First-principles data

Within r²SCAN+rVV10, CuSb$_{2}$Y$_{6}$ (space group P$\bar{6}$2m, #189) is found to have an EFG V$_{zz}$ (Cu) of 3.02 ×10²¹ V/m², a η$_{Q}$(Cu) of 0.00, an unsigned quadrupole coupling constant (QCC) of Cu of 16.1 MHz, a highest pure quadrupole resonance frequency of copper of 8.03 MHz, an EFG V$_{zz}$ (Sb) of -2.75 ×10²¹ V/m² and a η$_{Q}$(Sb) of 0.00.
AuMgSn$_{2}$Sr (space group I$\bar{4}$m2, #119) was studied in DFT-r2SCAN, where its EFG V$_{zz}$ (Sr) equals 1.40 ×10²¹ V/m², its η$_{Q}$(Sr) equals 0.00, its unsigned quadrupole coupling constant (QCC) of Sr equals 10.3 MHz, its highest pure quadrupole resonance frequency of strontium equals 1.72 MHz, its EFG V$_{zz}$ (Mg) equals -0.95 ×10²¹ V/m² and its η$_{Q}$(Mg) equals 0.00.
Fr$_{2}$I$_{5}$Sb (space group I4mm, #107) was studied in r²SCAN+rVV10, where its EFG V$_{zz}$ (Fr) equals 4.86 ×10²¹ V/m², its η$_{Q}$(Fr) equals 0.59, its EFG V$_{zz}$ (Sb) equals -9.37 ×10²¹ V/m², its η$_{Q}$(Sb) equals 0.00, its unsigned quadrupole coupling constant (QCC) of Sb equals 123 MHz and its highest pure quadrupole resonance frequency of antimony equals 36.9 MHz.
Within DFT-r2SCAN, Sc5Co2Cu (space group I4/mcm) is found to have an EFG V$_{zz}$ (Co) of -3.33 ×10²¹ V/m², a η$_{Q}$(Co) of 0.50, an unsigned quadrupole coupling constant (QCC) of Co of 33.8 MHz, a highest pure quadrupole resonance frequency of cobalt of 7.06 MHz, an EFG V$_{zz}$ (Cu) of 2.00 ×10²¹ V/m² and a η$_{Q}$(Cu) of 0.00.
Mg$_{4}$PdSn$_{2}$ (space group Cmmm, #65) was studied in DFT-r2SCAN, where its EFG V$_{zz}$ (Pd) equals 1.80 ×10²¹ V/m², its η$_{Q}$(Pd) equals 0.69, its unsigned quadrupole coupling constant (QCC) of Pd equals 28.7 MHz, its highest pure quadrupole resonance frequency of palladium equals 7.99 MHz, its EFG V$_{zz}$ (Sn) equals -16.0 ×10²¹ V/m² and its η$_{Q}$(Sn) equals 0.34.
PdPt$_{3}$Zn (space group P2$_{1}$/m, #11) was studied in DFT-r2SCAN, where its EFG V$_{zz}$ (Pd) equals 2.15 ×10²¹ V/m², its unsigned quadrupole coupling constant (QCC) of Pd equals 34.3 MHz, its highest pure quadrupole resonance frequency of palladium equals 10.1 MHz, its EFG V$_{zz}$ (Zn) equals -2.63 ×10²¹ V/m² and its η$_{Q}$(Zn) equals 0.31.
Within DFT-r2SCAN, PtSi$_{2}$V$_{2}$ (space group P4/mbm, #127) is found to have an EFG V$_{zz}$ (V) of 2.18 ×10²¹ V/m², a η$_{Q}$(V) of 0.20, an unsigned quadrupole coupling constant (QCC) of V of 2.74 MHz and a highest pure quadrupole resonance frequency of vanadium of 0.584 MHz.
Within DFT-r2SCAN, Fe3Ni2Rh3 (space group Immm) is found to have an EFG V$_{zz}$ (Ni) of 1.97 ×10²¹ V/m², a η$_{Q}$(Ni) of 0.04, an unsigned quadrupole coupling constant (QCC) of Ni of 7.72 MHz and a highest pure quadrupole resonance frequency of nickel of 3.86 MHz.
Within DFT-r2SCAN, La$_{2}$LiO$_{4}$Rb (space group Cmcm, #63) is found to have an EFG V$_{zz}$ (Rb) of 3.77 ×10²¹ V/m², a η$_{Q}$(Rb) of 0.68, an unsigned quadrupole coupling constant (QCC) of Rb of 12.2 MHz, a highest pure quadrupole resonance frequency of rubidium of 6.53 MHz, an EFG V$_{zz}$ (Li) of 0.145 ×10²¹ V/m² and a η$_{Q}$(Li) of 0.81.
In$_{2}$MnO$_{6}$Pa (space group R3, #146) was studied in r²SCAN+U, where its EFG V$_{zz}$ (Mn) equals 1.74 ×10²¹ V/m², its η$_{Q}$(Mn) equals 0.00, its unsigned quadrupole coupling constant (QCC) of Mn equals 13.9 MHz and its highest pure quadrupole resonance frequency of manganese equals 4.16 MHz.
FrK$_{2}$Po$_{4}$Ta (space group I$\bar{4}$2m, #121) was studied in r²SCAN+rVV10, where its EFG V$_{zz}$ (Ta) equals -0.36 ×10²¹ V/m², its η$_{Q}$(Ta) equals 0.00, its unsigned quadrupole coupling constant (QCC) of Ta equals 27.6 MHz, its highest pure quadrupole resonance frequency of tantalum equals 5.92 MHz, its EFG V$_{zz}$ (Po) equals 8.93 ×10²¹ V/m² and its η$_{Q}$(Po) equals 0.03.
Within DFT-r2SCAN, CuGePZr (space group P4/nmm, #129) is found to have an EFG V$_{zz}$ (Zr) of 1.82 ×10²¹ V/m², a η$_{Q}$(Zr) of 0.00, an unsigned quadrupole coupling constant (QCC) of Zr of 7.76 MHz, a highest pure quadrupole resonance frequency of zirconium of 2.33 MHz, an EFG V$_{zz}$ (Cu) of 1.10 ×10²¹ V/m² and a η$_{Q}$(Cu) of 0.00.
Within DFT-r2SCAN, AsCoOSm (space group P4/nmm, #129) is found to have an EFG V$_{zz}$ (Co) of -2.63 ×10²¹ V/m², a η$_{Q}$(Co) of 0.00, an unsigned quadrupole coupling constant (QCC) of Co of 26.7 MHz, a highest pure quadrupole resonance frequency of cobalt of 5.72 MHz, an EFG V$_{zz}$ (As) of -0.65 ×10²¹ V/m² and a η$_{Q}$(As) of 0.00.
Within r²SCAN+rVV10, La2Y2S3 (space group C2/m) is found to have an EFG V$_{zz}$ (La) of 1.60 ×10²¹ V/m², a η$_{Q}$(La) of 0.75, an unsigned quadrupole coupling constant (QCC) of La of 7.98 MHz, a highest pure quadrupole resonance frequency of lanthanum of 1.61 MHz, an EFG V$_{zz}$ (Y) of -2.04 ×10²¹ V/m² and a η$_{Q}$(Y) of 0.39.
Within DFT-r2SCAN, Al$_{2}$CaCu$_{2}$ (space group P4/nmm, #129) is found to have an EFG V$_{zz}$ (Ca) of 0.73 ×10²¹ V/m², a η$_{Q}$(Ca) of 0.00, an unsigned quadrupole coupling constant (QCC) of Ca of 0.723 MHz and a highest pure quadrupole resonance frequency of calcium of 0.155 MHz.
K$_{2}$Be(SO$_{4}$)$_{2}$·2H$_{2}$O (space group P2$_{1}$/c, #14) was studied in DFT-r2SCAN, where its EFG V$_{zz}$ (Be) equals -0.077 ×10²¹ V/m², its η$_{Q}$(Be) equals 0.61, its unsigned quadrupole coupling constant (QCC) of Be equals 0.099 MHz and its highest pure quadrupole resonance frequency of beryllium equals 0.052 MHz.
Within DFT-r2SCAN, AuCuSr$_{2}$ (space group P2$_{1}$/m, #11) is found to have an EFG V$_{zz}$ (Cu) of 3.34 ×10²¹ V/m², a η$_{Q}$(Cu) of 0.90, an unsigned quadrupole coupling constant (QCC) of Cu of 17.8 MHz and a highest pure quadrupole resonance frequency of copper of 10.0 MHz.
Mg$_{4}$Pt$_{5}$Y (space group P4/mmm, #123) was studied in DFT-r2SCAN, where its EFG V$_{zz}$ (Y) equals 1.34 ×10²¹ V/m² and its η$_{Q}$(Y) equals 0.00.
Within DFT-r2SCAN, Y7Rh6Sn23 (space group P-3m1) is found to have an EFG V$_{zz}$ (Rh) of 3.01 ×10²¹ V/m² and a η$_{Q}$(Rh) of 0.31.
Se$_{4}$Ta$_{2}$Te$_{2}$W (space group P3m1, #156) was studied in r²SCAN+rVV10, where its EFG V$_{zz}$ (W) equals -18.1 ×10²¹ V/m² and its η$_{Q}$(W) equals 0.00.
Y2Ni4GeAs3 (space group P-4m2) was studied in DFT-r2SCAN, where its EFG V$_{zz}$ (Y) equals -1.72 ×10²¹ V/m², its η$_{Q}$(Y) equals 0.75, its EFG V$_{zz}$ (Ge) equals -11.3 ×10²¹ V/m², its η$_{Q}$(Ge) equals 0.00, its unsigned quadrupole coupling constant (QCC) of Ge equals 53.5 MHz and its highest pure quadrupole resonance frequency of germanium equals 8.91 MHz.
C$_{2}$CoMnY (space group I$\bar{4}$m2, #119) was studied in DFT-r2SCAN, where its EFG V$_{zz}$ (Co) equals 3.11 ×10²¹ V/m², its η$_{Q}$(Co) equals 0.00, its unsigned quadrupole coupling constant (QCC) of Co equals 31.6 MHz, its highest pure quadrupole resonance frequency of cobalt equals 6.78 MHz, its EFG V$_{zz}$ (C) equals 1.31 ×10²¹ V/m² and its η$_{Q}$(C) equals 0.91.
AgCu$_{2}$SbSe$_{4}$ (space group I$\bar{4}$2m, #121) was studied in DFT-r2SCAN, where its EFG V$_{zz}$ (Sb) equals 0.16 ×10²¹ V/m², its η$_{Q}$(Sb) equals 0.00, its unsigned quadrupole coupling constant (QCC) of Sb equals 2.16 MHz, its highest pure quadrupole resonance frequency of antimony equals 0.649 MHz, its EFG V$_{zz}$ (Se) equals 36.8 ×10²¹ V/m² and its η$_{Q}$(Se) equals 0.07.
Gd5Rh3 (space group P63/mcm) was studied in DFT-r2SCAN, where its EFG V$_{zz}$ (Rh) equals -7.62 ×10²¹ V/m² and its η$_{Q}$(Rh) equals 0.32.
Sc4Mg5Zr (space group P4/mmm) was studied in DFT-r2SCAN, where its EFG V$_{zz}$ (Zr) equals 1.86 ×10²¹ V/m², its η$_{Q}$(Zr) equals 0.00, its unsigned quadrupole coupling constant (QCC) of Zr equals 7.93 MHz and its highest pure quadrupole resonance frequency of zirconium equals 2.38 MHz.
BaSn$_{2}$Zn (space group Cmcm, #63) was studied in DFT-r2SCAN, where its EFG V$_{zz}$ (Ba) equals -2.97 ×10²¹ V/m², its η$_{Q}$(Ba) equals 0.56, its unsigned quadrupole coupling constant (QCC) of Ba equals 17.0 MHz, its highest pure quadrupole resonance frequency of barium equals 8.91 MHz, its EFG V$_{zz}$ (Zn) equals 1.25 ×10²¹ V/m² and its η$_{Q}$(Zn) equals 0.08.
Co$_{3}$Gd$_{2}$Zn$_{14}$ (space group R$\bar{3}$m, #166) was studied in DFT-r2SCAN, where its EFG V$_{zz}$ (Gd) equals -1.13 ×10²¹ V/m², its η$_{Q}$(Gd) equals 0.48, its unsigned quadrupole coupling constant (QCC) of Gd equals 34.6 MHz, its highest pure quadrupole resonance frequency of gadolinium equals 17.9 MHz, its EFG V$_{zz}$ (Co) equals -3.54 ×10²¹ V/m² and its η$_{Q}$(Co) equals 0.46.
Within DFT-r2SCAN, AgF$_{6}$GaNa (space group P4$_{2}$nm, #102) is found to have an EFG V$_{zz}$ (Ga) of -3.88 ×10²¹ V/m², a η$_{Q}$(Ga) of 0.47, an unsigned quadrupole coupling constant (QCC) of Ga of 16.0 MHz and a highest pure quadrupole resonance frequency of gallium of 8.31 MHz.
Within r²SCAN+rVV10, AcRb$_{3}$Te$_{6}$Th$_{2}$ (space group C2/m, #12) is found to have an EFG V$_{zz}$ (Ac) of 4.51 ×10²¹ V/m², a η$_{Q}$(Ac) of 0.10, an EFG V$_{zz}$ (Th) of -2.24 ×10²¹ V/m², a η$_{Q}$(Th) of 0.02, an unsigned quadrupole coupling constant (QCC) of Th of 168 MHz and a highest pure quadrupole resonance frequency of thorium of 50.5 MHz.
C$_{2}$Zr$_{3}$ (space group P$\bar{3}$m1, #164) was studied in DFT-r2SCAN, where its EFG V$_{zz}$ (C) equals 0.63 ×10²¹ V/m² and its η$_{Q}$(C) equals 0.00.
Within DFT-r2SCAN, Ag$_{2}$OsSc$_{8}$ (space group C2/m, #12) is found to have an EFG V$_{zz}$ (Ag) of -8.85 ×10²¹ V/m² and a η$_{Q}$(Ag) of 0.25.
STi$_{3}$ (space group P4$_{2}$/n, #86) was studied in DFT-r2SCAN, where its EFG V$_{zz}$ (S) equals -1.10 ×10²¹ V/m², its η$_{Q}$(S) equals 0.51, its unsigned quadrupole coupling constant (QCC) of S equals 1.85 MHz and its highest pure quadrupole resonance frequency of sulfur equals 0.964 MHz.